Calculated properties

* Na8Si7O18 (R-3m, no. 166): DFT (r2SCAN) me* in the ab plane 0.47 mₑ, electron effective mass along c 0.48 mₑ
* Zn3GaO4 (I-42m): DFT (r2SCAN) Im ε_inter at ħω = 0.5 eV 0.33, Im ε_inter at ħω = 0.75 eV 0.09, Im ε_inter at ħω = 1 eV 0.04, Im ε_inter at ħω = 1.25 eV 0.06, Im ε_inter at ħω = 1.5 eV 0.08, Im ε_inter at ħω = 2 eV 0.05